{"formula": "a-In0.88Al0.06Si0.06O1.53", "xc": "r²SCAN+rVV10", "remark": "a learned potential made the glass; this method failed its lab check; its conductivities tend to be low", "k_AF (T = 600 K) [W/(m K)]": 0.836}
{"formula": "a-Ge0.28Sb0.19Te0.28Se0.25", "xc": "r²SCAN+rVV10", "remark": "a learned potential made the glass; this method failed its lab check; its conductivities tend to be low", "k_AF (T = 600 K) [W/(m K)]": 0.164}
{"formula": "amorphous Al75Mg25 oxynitride with 10% N", "xc": "r²SCAN+rVV10", "remark": "a learned potential made the glass; this method failed its lab check; its conductivities tend to be low", "k_AF (T = 600 K) [W/(m K)]": 1.87}
{"formula": "a-As0.09Te0.4Se0.51", "xc": "r²SCAN+rVV10", "remark": "a learned potential made the glass; this method failed its lab check; its conductivities tend to be low", "k_AF (T = 100 K) [W/(m K)]": 0.128, "k_AF (T = 150 K) [W/(m K)]": 0.133, "k_AF (T = 200 K) [W/(m K)]": 0.135, "k_AF (T = 250 K) [W/(m K)]": 0.135, "k_AF (T = 400 K) [W/(m K)]": 0.136, "k_AF (T = 500 K) [W/(m K)]": 0.137}
{"formula": "a-Si0.59Al0.41O1.795", "xc": "r²SCAN+rVV10", "remark": "a learned potential made the glass; this method failed its lab check; its conductivities tend to be low", "k_AF (T = 100 K) [W/(m K)]": 0.438, "k_AF (T = 150 K) [W/(m K)]": 0.625, "k_AF (T = 200 K) [W/(m K)]": 0.759, "k_AF (T = 250 K) [W/(m K)]": 0.856, "k_AF (T = 400 K) [W/(m K)]": 1.03, "k_AF (T = 500 K) [W/(m K)]": 1.09}
{"formula": "a-Nb0.35Ti0.35Zr0.3O2.175", "xc": "r²SCAN+rVV10", "remark": "a learned potential made the glass; this method failed its lab check; its conductivities tend to be low", "k_AF (T = 100 K) [W/(m K)]": 0.458, "k_AF (T = 150 K) [W/(m K)]": 0.648, "k_AF (T = 200 K) [W/(m K)]": 0.785, "k_AF (T = 250 K) [W/(m K)]": 0.883, "k_AF (T = 400 K) [W/(m K)]": 1.05, "k_AF (T = 500 K) [W/(m K)]": 1.10}
{"formula": "a-Ge0.46Si0.15Te0.05Se0.34", "xc": "r²SCAN+rVV10", "remark": "a learned potential made the glass; this method failed its lab check; its conductivities tend to be low", "k_AF (T = 600 K) [W/(m K)]": 0.217}
{"formula": "a-Ga0.65Al0.29Sn0.06O1.53", "xc": "r²SCAN+rVV10", "remark": "a learned potential made the glass; this method failed its lab check; its conductivities tend to be low", "k_AF (T = 100 K) [W/(m K)]": 0.479, "k_AF (T = 150 K) [W/(m K)]": 0.671, "k_AF (T = 200 K) [W/(m K)]": 0.806, "k_AF (T = 250 K) [W/(m K)]": 0.902, "k_AF (T = 400 K) [W/(m K)]": 1.06, "k_AF (T = 500 K) [W/(m K)]": 1.11}
{"formula": "amorphous H43Si30N17O10 at 2.040 g/cm³", "xc": "r²SCAN+rVV10", "remark": "a learned potential made the glass; this method failed its lab check; its conductivities tend to be low", "k_AF (T = 100 K) [W/(m K)]": 0.290, "k_AF (T = 150 K) [W/(m K)]": 0.386, "k_AF (T = 200 K) [W/(m K)]": 0.457, "k_AF (T = 250 K) [W/(m K)]": 0.515, "k_AF (T = 400 K) [W/(m K)]": 0.637, "k_AF (T = 500 K) [W/(m K)]": 0.687}
{"formula": "amorphous Si58Al42 oxynitride with 18% N", "xc": "r²SCAN+rVV10", "remark": "a learned potential made the glass; this method failed its lab check; its conductivities tend to be low", "k_AF (T = 600 K) [W/(m K)]": 1.36}
{"formula": "a-Ge0.05Te0.64Se0.31", "xc": "r²SCAN+rVV10", "remark": "a learned potential made the glass; this method failed its lab check; its conductivities tend to be low", "k_AF (T = 100 K) [W/(m K)]": 0.131, "k_AF (T = 150 K) [W/(m K)]": 0.135, "k_AF (T = 200 K) [W/(m K)]": 0.137, "k_AF (T = 250 K) [W/(m K)]": 0.138, "k_AF (T = 400 K) [W/(m K)]": 0.139, "k_AF (T = 500 K) [W/(m K)]": 0.139}
{"formula": "a-Zn0.61Sn0.32Al0.07O1.355", "xc": "r²SCAN+rVV10", "remark": "a learned potential made the glass; this method failed its lab check; its conductivities tend to be low", "k_AF (T = 100 K) [W/(m K)]": 0.454, "k_AF (T = 150 K) [W/(m K)]": 0.597, "k_AF (T = 200 K) [W/(m K)]": 0.695, "k_AF (T = 250 K) [W/(m K)]": 0.762, "k_AF (T = 400 K) [W/(m K)]": 0.865, "k_AF (T = 500 K) [W/(m K)]": 0.895}
{"formula": "a-HfLaSiOxNy (Hf:La:Si = 50:39:11, O:N = 74:26)", "xc": "r²SCAN+rVV10", "remark": "a learned potential made the glass; this method failed its lab check; its conductivities tend to be low", "k_AF (T = 600 K) [W/(m K)]": 0.800}
{"formula": "a-Ti0.47Si0.31Nb0.22O2.11", "xc": "r²SCAN+rVV10", "remark": "a learned potential made the glass; this method failed its lab check; its conductivities tend to be low", "k_AF (T = 100 K) [W/(m K)]": 0.441, "k_AF (T = 150 K) [W/(m K)]": 0.612, "k_AF (T = 200 K) [W/(m K)]": 0.735, "k_AF (T = 250 K) [W/(m K)]": 0.826, "k_AF (T = 400 K) [W/(m K)]": 0.988, "k_AF (T = 500 K) [W/(m K)]": 1.04}
{"formula": "a-Ga0.09Ge0.07Te0.84", "xc": "r²SCAN+rVV10", "remark": "a learned potential made the glass; this method failed its lab check; its conductivities tend to be low", "k_AF (T = 600 K) [W/(m K)]": 0.132}
{"formula": "a-Ge0.2Te0.58Se0.22", "xc": "r²SCAN+rVV10", "remark": "a learned potential made the glass; this method failed its lab check; its conductivities tend to be low", "k_AF (T = 600 K) [W/(m K)]": 0.124}
{"formula": "a-Hf0.9La0.05Ta0.05O2", "xc": "r²SCAN+rVV10", "remark": "a learned potential made the glass; this method failed its lab check; its conductivities tend to be low", "k_AF (T = 100 K) [W/(m K)]": 0.409, "k_AF (T = 150 K) [W/(m K)]": 0.561, "k_AF (T = 200 K) [W/(m K)]": 0.678, "k_AF (T = 250 K) [W/(m K)]": 0.764, "k_AF (T = 400 K) [W/(m K)]": 0.903, "k_AF (T = 500 K) [W/(m K)]": 0.946}
{"formula": "a-HfAlSiZrOxNy (Hf:Al:Si:Zr = 44:29:17:10, O:N = 81:19)", "xc": "r²SCAN+rVV10", "remark": "a learned potential made the glass; this method failed its lab check; its conductivities tend to be low", "k_AF (T = 100 K) [W/(m K)]": 0.349, "k_AF (T = 150 K) [W/(m K)]": 0.498, "k_AF (T = 200 K) [W/(m K)]": 0.616, "k_AF (T = 250 K) [W/(m K)]": 0.704, "k_AF (T = 400 K) [W/(m K)]": 0.856, "k_AF (T = 500 K) [W/(m K)]": 0.906}
{"formula": "a-Si–C (66 at.% Si and 34 at.% C, 2.531 g/cm3)", "xc": "r²SCAN+rVV10", "remark": "a learned potential made the glass; this method failed its lab check; its conductivities tend to be low", "k_AF (T = 600 K) [W/(m K)]": 0.996}
{"formula": "a-In0.73W0.17Al0.1O1.755", "xc": "r²SCAN+rVV10", "remark": "a learned potential made the glass; this method failed its lab check; its conductivities tend to be low", "k_AF (T = 600 K) [W/(m K)]": 0.773}
{"formula": "a-AlSiOxNy (Al:Si = 95:5, O:N = 77:23)", "xc": "r²SCAN+rVV10", "remark": "a learned potential made the glass; this method failed its lab check; its conductivities tend to be low", "k_AF (T = 100 K) [W/(m K)]": 0.573, "k_AF (T = 150 K) [W/(m K)]": 0.916, "k_AF (T = 200 K) [W/(m K)]": 1.18, "k_AF (T = 250 K) [W/(m K)]": 1.38, "k_AF (T = 400 K) [W/(m K)]": 1.71, "k_AF (T = 500 K) [W/(m K)]": 1.81}
{"formula": "amorphous Hf78Si22 oxide", "xc": "r²SCAN+rVV10", "remark": "a learned potential made the glass; this method failed its lab check; its conductivities tend to be low", "k_AF (T = 100 K) [W/(m K)]": 0.355, "k_AF (T = 150 K) [W/(m K)]": 0.483, "k_AF (T = 200 K) [W/(m K)]": 0.580, "k_AF (T = 250 K) [W/(m K)]": 0.652, "k_AF (T = 400 K) [W/(m K)]": 0.772, "k_AF (T = 500 K) [W/(m K)]": 0.810}
{"formula": "a-Ga0.23Ge0.21As0.23Se0.33", "xc": "r²SCAN+rVV10", "remark": "a learned potential made the glass; this method failed its lab check; its conductivities tend to be low", "k_AF (T = 600 K) [W/(m K)]": 0.235}
{"formula": "a-Sb0.15Te0.56Se0.09S0.2", "xc": "r²SCAN+rVV10", "remark": "a learned potential made the glass; this method failed its lab check; its conductivities tend to be low", "k_AF (T = 100 K) [W/(m K)]": 0.135, "k_AF (T = 150 K) [W/(m K)]": 0.140, "k_AF (T = 200 K) [W/(m K)]": 0.142, "k_AF (T = 250 K) [W/(m K)]": 0.143, "k_AF (T = 400 K) [W/(m K)]": 0.144, "k_AF (T = 500 K) [W/(m K)]": 0.144}